Simulation summary

HfTe2 (space group P63mc) / r²SCAN+rVV10 / states at the Fermi level per eV per atom of its element (Hf 5d) 0.27 / states at the Fermi level per eV per atom of its element (Te 5s) 0.004 / states at the Fermi level per eV per atom of its element (Te 5p) 0.056
Ba2RhBiN (space group P4/mmm, No. 123) / r²SCAN+rVV10 / states at the Fermi level per eV per atom of its element (Ba 5d) 0.15 / states at the Fermi level per eV per atom of its element (Rh 4d) 0.58 / states at the Fermi level per eV per atom of its element (Bi 6s) 0.016 / states at the Fermi level per eV per atom of its element (Bi 6p) 0.60 / states at the Fermi level per eV per atom of its element (N 2p) 0.34